DFT results

Compound & Symmetry & Case & Method & Result \\
\hline
WSr$_{3}$O$_{6}$ & P2$_{1}$/c, No. 14 & negative charge carriers (e⁻) & HSE06 + spin-orbit coupling & highest power factor normalised by the relaxation time at 300 K 9.0 ×10¹⁰ W/(m K² s); highest power factor normalised by the relaxation time at 600 K 23 ×10¹⁰ W/(m K² s); highest power factor normalised by the relaxation time at 900 K 31 ×10¹⁰ W/(m K² s) \\
LaYS2F2 & P4mm & electrons & HSE06 + spin-orbit coupling & highest power factor normalised by the relaxation time at 300 K 3.2 ×10¹⁰ W/(m K² s); highest power factor normalised by the relaxation time at 600 K 8.9 ×10¹⁰ W/(m K² s); highest power factor normalised by the relaxation time at 900 K 16 ×10¹⁰ W/(m K² s) \\
Zr$_{3}$Sr$_{4}$O$_{10}$ & I4/mmm, No. 139 & positive charge carriers (holes) & HSE06 + spin-orbit coupling & highest power factor normalised by the relaxation time at 300 K 12 ×10¹⁰ W/(m K² s); highest power factor normalised by the relaxation time at 600 K 26 ×10¹⁰ W/(m K² s); highest power factor normalised by the relaxation time at 900 K 37 ×10¹⁰ W/(m K² s) \\
KSb$_{4}$F$_{13}$ & I4/m, No. 87 & negative charge carriers (e⁻) & HSE06 + spin-orbit coupling & highest power factor normalised by the relaxation time at 300 K 10 ×10¹⁰ W/(m K² s); highest power factor normalised by the relaxation time at 600 K 18 ×10¹⁰ W/(m K² s); highest power factor normalised by the relaxation time at 900 K 22 ×10¹⁰ W/(m K² s) \\
ScBiO$_{3}$ & R3c, No. 161 & positive charge carriers (holes) & r²SCAN + spin-orbit coupling & highest power factor normalised by the relaxation time at 300 K 35 ×10¹⁰ W/(m K² s); highest power factor normalised by the relaxation time at 600 K 43 ×10¹⁰ W/(m K² s); highest power factor normalised by the relaxation time at 900 K 44 ×10¹⁰ W/(m K² s) \\
CaNbF7 & P21/m & holes & r²SCAN + spin-orbit coupling & highest power factor normalised by the relaxation time at 300 K 8.8 ×10¹⁰ W/(m K² s); highest power factor normalised by the relaxation time at 600 K 15 ×10¹⁰ W/(m K² s); highest power factor normalised by the relaxation time at 900 K 16 ×10¹⁰ W/(m K² s) \\
InIrSe3 & R-3 & electrons & HSE06 + spin-orbit coupling & max. power factor/τ (Seebeck magnitude ≥ 100 μV/K, T = 300 K) 1.4 ×10¹⁰ W/(m K² s); max. power factor/τ (Seebeck magnitude ≥ 100 μV/K, T = 600 K) 18 ×10¹⁰ W/(m K² s) \\
PbBi$_{6}$O$_{20}$P$_{4}$ & P$\bar{1}$, No. 2 & positive charge carriers (holes) & r²SCAN + spin-orbit coupling & highest power factor normalised by the relaxation time at 300 K 5.8 ×10¹⁰ W/(m K² s); highest power factor normalised by the relaxation time at 600 K 8.1 ×10¹⁰ W/(m K² s); highest power factor normalised by the relaxation time at 900 K 9.0 ×10¹⁰ W/(m K² s) \\